orthorhombic SrCuGe2 (Cmcm) by DFT (r2SCAN) -> E above hull 17 meV atom⁻¹, atomisation energy per atom 3.82 eV/atom, total DOS at the Fermi energy 0.32 per eV per atom, bare electronic specific heat coefficient γ 3.04 mJ/(mol K²), D_calc 5.96 g/cm³
monoclinic Sr2PdZn2 (C2/m) by DFT (r2SCAN) -> E above hull 8 meV atom⁻¹, atomisation energy per atom 2.55 eV/atom, total DOS at the Fermi energy 0.59 per eV per atom, bare electronic specific heat coefficient γ 6.95 mJ/(mol K²), D_calc 5.24 g/cm³
NaP4N7 (C2/c) by DFT (r2SCAN) -> constant-volume heat capacity at 50 K 13 J/(mol K), constant-volume heat capacity at 100 K 49 J/(mol K), constant-volume heat capacity at 200 K 118 J/(mol K), constant-volume heat capacity at 298 K 168 J/(mol K), constant-volume heat capacity at 600 K 245 J/(mol K), constant-volume heat capacity at 1000 K 276 J/(mol K)
rhombohedral Ni2PtAg3Bi6 (R-3) by PBEsol+DMFT -> Sommerfeld coefficient γ 12.49 mJ/(mol K²)